[r2SCAN+rVV10] Tl2S3 (Cmc21): Tl 6s orbital occupancy per atom = 1.9, centre of gravity of the occupied Tl 6s states with respect to the top of the valence band = -4.82 eV, Tl 6p orbital occupancy per atom = 0.9, S 3p orbital occupancy per atom = 4.3, centre of gravity of the occupied S 3p states with respect to the top of the valence band = -3.52 eV
[r2SCAN+rVV10] Ba6RhN2I3 (#12): I 5p orbital occupancy per atom = 5.7, centre of gravity of the occupied I 5p states with respect to the top of the valence band = -3.22 eV